Computed values

When Sc4SbTe3 (space group I4/mmm) is calculated with r²SCAN, the room-temperature resistivity is 40 μΩ-cm.
We ran GGA-PBEsol on MoCu3 (space group P63/mmc) (on the lattice of MoIr3) and found that its room-temperature resistivity is 77 μΩ-cm.
When HfTaNb (space group Imma) (on the lattice of HfTaW) is calculated with r²SCAN (remark: doubtful), the room-temperature resistivity is 110 μΩ-cm.
When Ti3Si2 (space group P4/mbm) is calculated with r²SCAN, the room-temperature resistivity is 31 μΩ-cm.
When Sc2Ir5P2 (space group P4/mmm) is calculated with r²SCAN, the room-temperature resistivity is 24 μΩ-cm.
We ran r²SCAN on LaIrGe2Si (space group I4mm) and found that its room-temperature resistivity is 24 μΩ-cm.
We ran r²SCAN on Sr2Pt2Cu (space group Immm) and found that its room-temperature resistivity is 13 μΩ-cm.
We ran GGA-PBEsol on CaZnIn5 (space group P4/mmm) and found that its room-temperature resistivity is 14 μΩ-cm.
We ran r²SCAN on BaCaCu (space group I4mm) and found that its room-temperature resistivity is 41 μΩ-cm.
When Pd5InP (space group P4/mmm) (on the lattice of Ni5InP) is calculated with GGA-PBEsol, the room-temperature resistivity is 6 μΩ-cm.
We ran GGA-PBEsol on Ti4AsInN2 (space group P-6m2) and found that its room-temperature resistivity is 39 μΩ-cm.
We ran r²SCAN on Sc2VCo3 (space group R-3m) and found that its room-temperature resistivity is 17 μΩ-cm.
We ran GGA-PBEsol on Ti2SnSi3 (space group Pmmn) and found that its room-temperature resistivity is 29 μΩ-cm.
We ran r²SCAN on ErNi4B (space group P6/mmm) and found that its room-temperature resistivity is 18 μΩ-cm.